Simulation summary

Compound; Symmetry; Theory; Linear specific heat coefficient at the r2SCAN level [mJ/(mol K²)]
Hf2Nb2In; P4/nmm; r2SCAN with the coupling to phonons; 20.18
Be1 Ta1 Te1; Cmcm, no. 63; r2SCAN with the coupling to phonons; 5.07
YAuZn11; C2/m; r2SCAN with the coupling to phonons; 10.70
O1 Ti4; Pmmm, no. 47; r2SCAN with the coupling to phonons; 10.82